Simulation summary

Q: What does PBE+U give for orthorhombic CsCoHfO4 [Imm2]?
A: The cell volume is 601.4 Å³ and the number of atoms in the cell is 28.

Task: estimate the HSE12 result for rhombohedral Pt3Sn2Pb [R32].
Answer: cell volume (hexagonal axes) 743.5 Å³ and number of formula units Z 6

Q: What does r2SCAN+D4 give for monoclinic W3Te2SeS3 [Cm]?
A: The cell volume is 378.7 Å³ and the number of formula units Z is 2.

Task: estimate the GGA-PBEsol result for cubic CuPt7 [Fm-3m].
Answer: cell volume (Z = 4) 468.6 Å³

Task: estimate the r²SCAN result for tetragonal Ca3Y [P4/nmm].
Answer: cell volume (Z = 2) 322.6 Å³

Task: estimate the r²SCAN result for monoclinic LaLuSc2O6 [Pm].
Answer: cell volume 130.1 Å³, number of formula units Z 1 and volume per atom 13.01 Å³

Task: estimate the r2SCAN+U result for orthorhombic Rb2MnCl5 [Cmc21].
Answer: cell volume (Z = 4) 1001 Å³

Task: estimate the HSE result for orthorhombic LiInSnO4 [Imma].
Answer: cell volume 355.6 Å³ and number of atoms in the cell 28